Computed values

At the DFT (r2SCAN) level, CrFePt2 (I4/mmm) shows a unit cell volume of 113.5 Å³ and a number of atoms in the cell of 8. At the r2SCAN+U level, CuTi2O2(PO4)2 (P2_1/c, no. 14) shows a unit cell volume (30 atoms) of 339.3 Å³. At the DFT (r2SCAN) level, scandium tantalate (Cmmm, no. 65) shows a unit cell volume (Z = 2) of 143.4 Å³. According to hybrid DFT (HSE06), Mg4SSeTe2 (P3m1, no. 156) has a unit cell volume of 230.9 Å³ and a number of formula units Z of 1.